First-principles data

With r²SCAN+rVV10, we obtain for Br2 Cu3 O6 Te2 in C2/m an electron effective mass of 1.60 m_e.